compound; space group; method; result
magnesium gallium selenide (MgGa2Se4); P-42m; r²SCAN+rVV10 shifted to the HSE06 gap; "computed energy difference ΔE (absorption onset minus band gap) 0.10 eV; photon energy hν at the 10 per micron onset of direct absorption 3.37 eV; coefficient of direct absorption for 589 nm light 0.00 per μm; ideal solar cell efficiency for a 0.5 μm thick absorber with direct absorption only 13.7 %"
intermetallic BaMg5Bi4; P-3m1; r²SCAN+rVV10 shifted to the HSE06 gap; "computed energy difference ΔE (absorption onset minus band gap) 0.29 eV; photon energy hν at the 10 per micron onset of direct absorption 1.71 eV; coefficient of direct absorption for 589 nm light 18 per μm; ideal solar cell efficiency for a 0.5 μm thick absorber with direct absorption only 15.2 %"
C30H34; P-1; r²SCAN+rVV10 shifted to the HSE06 gap; "computed energy difference ΔE (absorption onset minus band gap) 0.00 eV; photon energy hν at the 10 per micron onset of direct absorption 2.98 eV; coefficient of direct absorption for 589 nm light 4.1 per μm; ideal solar cell efficiency for a 0.5 μm thick absorber with direct absorption only 31.6 %"
Yb4Mg3H14; P-62m; r²SCAN shifted to the HSE06 gap+SOC; "computed energy difference ΔE (absorption onset minus band gap) 0.02 eV; photon energy hν at the 10 per micron onset of direct absorption 2.07 eV; coefficient of direct absorption for 589 nm light 13 per μm; ideal solar cell efficiency for a 0.5 μm thick absorber with direct absorption only 21.5 %"
CdGa4Sb4Se; R3m; r²SCAN+rVV10 shifted to the HSE06 gap; "computed energy difference ΔE (absorption onset minus band gap) 0.16 eV; photon energy hν at the 10 per micron onset of direct absorption 2.02 eV; coefficient of direct absorption for 589 nm light 15 per μm; ideal solar cell efficiency for a 0.5 μm thick absorber with direct absorption only 23.1 %"
Ra2AsI; R-3m; r²SCAN+rVV10 shifted to the HSE06 gap; "computed energy difference ΔE (absorption onset minus band gap) 0.02 eV; photon energy hν at the 10 per micron onset of direct absorption 2.61 eV; coefficient of direct absorption for 589 nm light 4.2 per μm; ideal solar cell efficiency for a 0.5 μm thick absorber with direct absorption only 24.8 %"
CsKMoBr6; P312; r²SCAN+U+rVV10 shifted to the HSE06 gap; "computed energy difference ΔE (absorption onset minus band gap) 0.10 eV; photon energy hν at the 10 per micron onset of direct absorption 2.14 eV; ideal solar cell efficiency for a 0.5 μm thick absorber with direct absorption only 23.7 %"
TlPdH2Cl8; P-1; r²SCAN+rVV10 shifted to the HSE06 gap; "computed energy difference ΔE (absorption onset minus band gap) 0.02 eV; photon energy hν at the 10 per micron onset of direct absorption 2.19 eV; coefficient of direct absorption for 589 nm light 0.00 per μm; ideal solar cell efficiency for a 0.5 μm thick absorber with direct absorption only 11.7 %"
cesium iron chromium sulfide (Cs2FeCrS4); Fddd; r²SCAN+rVV10 shifted to the HSE06 gap; "computed energy difference ΔE (absorption onset minus band gap) 0.13 eV; photon energy hν at the 10 per micron onset of direct absorption 2.84 eV; coefficient of direct absorption for 589 nm light 4.3 per μm; ideal solar cell efficiency for a 0.5 μm thick absorber with direct absorption only 17.9 %"
silver copper tantalum telluride (Ag2CuTaTe4); P-42m; r²SCAN+rVV10 shifted to the HSE06 gap; "computed energy difference ΔE (absorption onset minus band gap) 0.62 eV; photon energy hν at the 10 per micron onset of direct absorption 2.54 eV; coefficient of direct absorption for 589 nm light 0.00 per μm; ideal solar cell efficiency for a 0.5 μm thick absorber with direct absorption only 10.9 %"
calcium arsenide (Ca4As3); Pbam; r²SCAN+rVV10 shifted to the HSE06 gap; "computed energy difference ΔE (absorption onset minus band gap) 0.94 eV; photon energy hν at the 10 per micron onset of direct absorption 2.51 eV; coefficient of direct absorption for 589 nm light 1.2 per μm; ideal solar cell efficiency for a 0.5 μm thick absorber with direct absorption only 15.3 %"
strontium calcium silver antimonide (SrCaAg2Sb2); P-3m1; r²SCAN+rVV10 shifted to the HSE06 gap; "computed energy difference ΔE (absorption onset minus band gap) 0.79 eV; photon energy hν at the 10 per micron onset of direct absorption 1.93 eV; coefficient of direct absorption for 589 nm light 15 per μm; ideal solar cell efficiency for a 0.5 μm thick absorber with direct absorption only 2.8 %"